Crystal; Space group; Functional; Net moment per formula unit [μB]
CaInVF₆; P312, no. 149; BLYP; 2.00
FeCo₄Al₅; P4/mmm, no. 123; DFT (PBEsol); 0.33